Ag3Sn with Co on 7 of 18 Ag sites by r2SCAN meta-GGA (remark: it fails the test of stability) → volume change on forming from the elements -5.55 %, heat of formation 0.163 eV/atom, energy above competing phases 0.18 eV/atom
AuSn$_{2}$ by r2SCAN meta-GGA → volume change on forming from the elements 1.76 %, heat of formation -49.5 kJ/mol, energy above competing phases -12.3 kJ/mol, Young's modulus 70.4 GPa, bulk modulus 67 GPa, shear modulus 27 GPa
AgIn with Zn on 1 of 10 Ag sites by r2SCAN meta-GGA (remark: it fails the test of stability) → volume change on forming from the elements -2.75 %, heat of formation 0.0202 eV/atom, energy above competing phases 0.067 eV/atom
Pd8Al21 by r2SCAN meta-GGA → volume change on forming from the elements -0.81 %, heat of formation -1568.3 kJ/mol, energy above competing phases -5.5 kJ/mol, Young's modulus 153.500 GPa, bulk modulus 125.1 GPa, shear modulus 59.2 GPa
Cu$_{10}$Sn$_{3}$ with Pt substituted for 2 of the 20 Cu atoms by r2SCAN meta-GGA → volume change on forming from the elements -8.26 %, heat of formation -0.0730 eV/atom, energy above competing phases 0.056 eV/atom
PdAl$_{2}$ with Bi substituted for 1 of the 14 Al atoms by r2SCAN meta-GGA (remark: it fails the test of stability) → volume change on forming from the elements 7.01 %, heat of formation -0.576 eV/atom, energy above competing phases 0.098 eV/atom
NiAl3 with Zn on 4 of 8 Ni sites by r2SCAN meta-GGA (remark: it fails the test of stability) → volume change on forming from the elements 2.29 %, heat of formation -0.1352 eV/atom, energy above competing phases 0.0715 eV/atom
AuAl$_{2}$ with 1/7 substitution of Au atoms by Pd and 6/14 substitution of Al atoms by Bi by r2SCAN meta-GGA (remark: it fails the test of stability) → volume change on forming from the elements 4.18 %, heat of formation -0.211 eV/atom, energy above competing phases 0.13 eV/atom
Pt$_{3}$Ga$_{7}$ by r2SCAN meta-GGA → volume change on forming from the elements -5.59 %, heat of formation -539 kJ/mol, energy above competing phases 7.7 kJ/mol, Young's modulus 158 GPa, bulk modulus 130 GPa, shear modulus 61 GPa
Ag$_{3}$Sn with 5/18 substitution of Ag atoms by Au and 1/6 substitution of Sn atoms by Bi by r2SCAN meta-GGA → volume change on forming from the elements -5.63 %, heat of formation -0.0315 eV/atom, energy above competing phases 0.049 eV/atom
CuGa$_{2}$ with 1/7 substitution of Cu atoms by Ni and 5/14 substitution of Ga atoms by Al by r2SCAN meta-GGA → volume change on forming from the elements -4.70 %, heat of formation -0.142 eV/atom, energy above competing phases 0.041 eV/atom
PdSn with Cu substituted for 2 of the 12 Pd atoms by r2SCAN meta-GGA → volume change on forming from the elements -4.97 %, heat of formation -0.468 eV/atom, energy above competing phases 0.020 eV/atom
Pd$_{5}$In$_{3}$ with Al substituted for 6 of the 12 In atoms by r2SCAN meta-GGA → volume change on forming from the elements -9.98 %, heat of formation -0.721 eV/atom, energy above competing phases 0.0045 eV/atom
Ag$_{3}$Sn by r2SCAN meta-GGA → volume change on forming from the elements -5.20 %, heat of formation -5.16 kJ/mol, energy above competing phases -5.16 kJ/mol, Young's modulus 72.100 GPa, bulk modulus 88.7 GPa, shear modulus 26.4 GPa
AuSn with 3/10 substitution of Au atoms by Co and 1/10 substitution of Sn atoms by Bi by r2SCAN meta-GGA → volume change on forming from the elements -4.01 %, heat of formation -0.0975 eV/atom, energy above competing phases 0.051 eV/atom
Ag$_{9}$In$_{4}$ with Zn substituted for 8 of the 16 In atoms by r2SCAN meta-GGA → volume change on forming from the elements -2.89 %, heat of formation -0.0245 eV/atom, energy above competing phases 0.013 eV/atom
Pd$_{2}$Zn by r2SCAN meta-GGA → volume change on forming from the elements -2.96 %, heat of formation -141.6 kJ/mol, energy above competing phases -25.2 kJ/mol, Young's modulus 145 GPa, bulk modulus 165 GPa, shear modulus 54 GPa
Pt$_{2}$In$_{3}$ by r2SCAN meta-GGA → volume change on forming from the elements -8.05 %, heat of formation -289.50 kJ/mol, energy above competing phases 0.70 kJ/mol, Young's modulus 126.200 GPa, bulk modulus 127.8 GPa, shear modulus 47.3 GPa
AgAl with 1/10 substitution of Ag atoms by Ni and 1/10 substitution of Al atoms by Zn by r2SCAN meta-GGA (remark: it fails the test of stability) → volume change on forming from the elements -0.451 %, heat of formation -0.0120 eV/atom, energy above competing phases 0.089 eV/atom
Cu$_{2}$Al$_{3}$ with 1/8 substitution of Cu atoms by Pd and 1/12 substitution of Al atoms by Zn by r2SCAN meta-GGA → volume change on forming from the elements 3.09 %, heat of formation -0.279 eV/atom, energy above competing phases -0.0092 eV/atom
CuGa$_{2}$ with 1/7 substitution of Cu atoms by Ni and 3/14 substitution of Ga atoms by In by r2SCAN meta-GGA → volume change on forming from the elements -8.11 %, heat of formation -0.0820 eV/atom, energy above competing phases 0.0310 eV/atom
Pd$_{3}$In$_{7}$ with 1/6 substitution of Pd atoms by Au and 3/14 substitution of In atoms by Zn by r2SCAN meta-GGA (remark: it fails the test of stability) → volume change on forming from the elements -2.90 %, heat of formation -0.364 eV/atom, energy above competing phases 0.053 eV/atom
PdSn$_{3}$ with 2/8 substitution of Pd atoms by Zn and 10/24 substitution of Sn atoms by Al by r2SCAN meta-GGA (remark: it fails the test of stability) → volume change on forming from the elements -1.56 %, heat of formation -0.2409 eV/atom, energy above competing phases 0.1389 eV/atom
Cu9In4 with Au on 11 of 36 Cu sites and Sn on 3 of 16 In sites by r2SCAN meta-GGA (remark: it fails the test of stability) → volume change on forming from the elements -7.73 %, heat of formation -0.0631 eV/atom, energy above competing phases 0.081 eV/atom
Fe3Ga by r2SCAN meta-GGA → volume change on forming from the elements -11.4 %, heat of formation -48.8 kJ/mol, energy above competing phases -28.8 kJ/mol, Young's modulus 162 GPa, bulk modulus 173 GPa, shear modulus 60 GPa
Cu7In3 with Pd on 6 of 28 Cu sites and Zn on 2 of 12 In sites by r2SCAN meta-GGA (remark: it fails the test of stability) → volume change on forming from the elements -8.09 %, heat of formation -0.164 eV/atom, energy above competing phases 0.061 eV/atom
AuSn$_{4}$ with In substituted for 6 of the 16 Sn atoms by r2SCAN meta-GGA → volume change on forming from the elements 0.0117 %, heat of formation -0.116 eV/atom, energy above competing phases 0.051 eV/atom
Cu9Al4 with Pb on 3 of 16 Al sites by r2SCAN meta-GGA (remark: it fails the test of stability) → volume change on forming from the elements -4.87 %, heat of formation -0.125 eV/atom, energy above competing phases 0.072 eV/atom
CoSn$_{2}$ by r2SCAN meta-GGA → volume change on forming from the elements -17.82 %, heat of formation 7.44 kJ/mol, energy above competing phases 9.78 kJ/mol
Au$_{8}$Al$_{3}$ with Ni substituted for 10 of the 32 Au atoms by r2SCAN meta-GGA (remark: it fails the test of stability) → volume change on forming from the elements -3.05 %, heat of formation -0.2927 eV/atom, energy above competing phases 0.0631 eV/atom
Pd3In7 by r2SCAN meta-GGA → volume change on forming from the elements -6.39 %, heat of formation -448 kJ/mol, energy above competing phases -42 kJ/mol, Young's modulus 122 GPa, bulk modulus 87 GPa, shear modulus 48 GPa
AuSn$_{2}$ with 3/8 substitution of Au atoms by Zn and 6/16 substitution of Sn atoms by Al by r2SCAN meta-GGA (remark: it fails the test of stability) → volume change on forming from the elements 3.78 %, heat of formation -0.0704 eV/atom, energy above competing phases 0.17 eV/atom